- Ta3In (P4/mmm, tetragonal), (100) in-plane biaxial strain of -1.2%: PBEsol minimum optical phonon frequency ω_min at the Γ point (imaginary modes negative) 110.2 cm-1
- Mg4Cd2TeSe5 (P1, triclinic), under uniaxial strain of +2% in the [001] direction: PBEsol minimum optical phonon frequency ω_min at the Γ point (imaginary modes negative) 39.20 cm-1, ⟨ε∞⟩ 5.716, n_avg (long-wavelength limit, mean over directions) 2.391
- KMg4P3 (P4/mmm): AM05 minimum optical phonon frequency ω_min at the Γ point (imaginary modes negative) 36.60 cm-1
- NbRu2Ga (Fm-3m, cubic), in the VRu2Ga lattice: r2SCAN minimum optical phonon frequency ω_min at the Γ point (imaginary modes negative) 234.7 cm-1
- LiMgHgBi (F-43m, cubic): WC minimum optical phonon frequency ω_min at the Γ point (imaginary modes negative) 66.62 cm-1
- YAgSeS (P3m1), -1% biaxial strain in the (0001) plane: r2SCAN minimum optical phonon frequency ω_min at the Γ point (imaginary modes negative) 11.85 cm-1, ⟨ε∞⟩ 6.656, n_avg (long-wavelength limit, mean over directions) 2.580, refractive index difference ne − no 0.016
- CrGe (P213), +1.5% biaxial strain in the (001) plane: r2SCAN minimum optical phonon frequency ω_min at the Γ point (imaginary modes negative) 115.0 cm-1
- SrHfAu2 (P4/mmm, tetragonal): optB86b-vdW minimum optical phonon frequency ω_min at the Γ point (imaginary modes negative) 64.94 cm-1
- Ga2SiS (I-42d), +1% uniaxial strain along [100]: PBEsol minimum optical phonon frequency ω_min at the Γ point (imaginary modes negative) 78.35 cm-1, ⟨ε∞⟩ 12.10, n_avg (long-wavelength limit, mean over directions) 3.478
- ZrRu2Sn (Fm-3m), -1% biaxial strain in the (001) plane: HISS minimum optical phonon frequency ω_min at the Γ point (imaginary modes negative) 196.0 cm-1
- BeCu2SiTe4 (I-42m, tetragonal): MACE-MPA-0 (machine-learned potential) minimum optical phonon frequency ω_min at the Γ point (imaginary modes negative) 67.66 cm-1
- In3AlP3As (Amm2, orthorhombic): r2SCAN minimum optical phonon frequency ω_min at the Γ point (imaginary modes negative) 54.03 cm-1
- AuIn (Pnma): r2SCAN minimum optical phonon frequency ω_min at the Γ point (imaginary modes negative) 42.49 cm-1
- Hf2TiRuN4 (P2/m): MACE-MPA-0 (machine-learned potential) minimum optical phonon frequency ω_min at the Γ point (imaginary modes negative) -99.21 cm-1
- YScCu2O4 (P-3m1, trigonal): r2SCAN minimum optical phonon frequency ω_min at the Γ point (imaginary modes negative) 44.03 cm-1, ⟨ε∞⟩ 5.085, n_avg (long-wavelength limit, mean over directions) 2.255, refractive index difference ne − no -0.171
- Al6PAs5 (C222, orthorhombic): PBEsol minimum optical phonon frequency ω_min at the Γ point (imaginary modes negative) 88.47 cm-1, ⟨ε∞⟩ 9.325, κl,avg (300 K) 42.11 W/(m·K), mean κ_lat of the monoisotopic crystal at T = 300 K 42.11 W/(m·K), n_avg (long-wavelength limit, mean over directions) 3.054
- TiPd7 (I4/mmm, tetragonal), (100) in-plane biaxial strain of +1.2%: PBEsol minimum optical phonon frequency ω_min at the Γ point (imaginary modes negative) 101.7 cm-1
- B4PAs2Sb (Pmm2): PBEsol minimum optical phonon frequency ω_min at the Γ point (imaginary modes negative) 119.7 cm-1
- Ta3Nb5Pt2 (Amm2), +2.4% shear strain between [010] and [100]: PET-MAD-S 1.6 (machine-learned potential) minimum optical phonon frequency ω_min at the Γ point (imaginary modes negative) 28.46 cm-1
- K2PdH6 (Fm-3m, cubic): PBEsol minimum optical phonon frequency ω_min at the Γ point (imaginary modes negative) 114.7 cm-1, ⟨ε∞⟩ 2.947, n_avg (long-wavelength limit, mean over directions) 1.717, refractive index difference ne − no 0.000
- NbMoSSe3 (P3m1, trigonal): rVV10 minimum optical phonon frequency ω_min at the Γ point (imaginary modes negative) 21.85 cm-1
- Al5PAs2Sb2 (Imm2, orthorhombic): PBEsol minimum optical phonon frequency ω_min at the Γ point (imaginary modes negative) 53.82 cm-1
- Ir3In2Al (P4/mmm), +1.2% biaxial strain in the (001) plane: PET-OMat-S (machine-learned potential) minimum optical phonon frequency ω_min at the Γ point (imaginary modes negative) 55.15 cm-1
- ZrTiZn4 (F-43m, cubic), (001) in-plane biaxial strain of +1.5%: PBEsol minimum optical phonon frequency ω_min at the Γ point (imaginary modes negative) 97.20 cm-1
- HgZnSe2 (Pmc2_1, orthorhombic), in the HgCdSe2 lattice: PET-OMat-S (machine-learned potential) minimum optical phonon frequency ω_min at the Γ point (imaginary modes negative) 25.08 cm-1
- CsBa2O6At (R-3, rhombohedral): BEEF-vdW minimum optical phonon frequency ω_min at the Γ point (imaginary modes negative) 64.68 cm-1
- Ti2Si3 (Fdd2, orthorhombic): PET-OMAD-S (machine-learned potential) minimum optical phonon frequency ω_min at the Γ point (imaginary modes negative) 144.4 cm-1
- Co2CuSn4 (C2/m, monoclinic): PET-OMat-S (machine-learned potential) minimum optical phonon frequency ω_min at the Γ point (imaginary modes negative) 40.50 cm-1
- NiAl (Pmmn): BEEF-vdW minimum optical phonon frequency ω_min at the Γ point (imaginary modes negative) 126.2 cm-1
- In7Sb2 (P-31m): PET-OMat-S (machine-learned potential) minimum optical phonon frequency ω_min at the Γ point (imaginary modes negative) 18.62 cm-1
- HfZr4Ag (P4/mmm, tetragonal): PET-OMat-S (machine-learned potential) minimum optical phonon frequency ω_min at the Γ point (imaginary modes negative) 60.65 cm-1
- TiSnTe4 (P3m1, trigonal): r2SCAN+rVV10 minimum optical phonon frequency ω_min at the Γ point (imaginary modes negative) 17.05 cm-1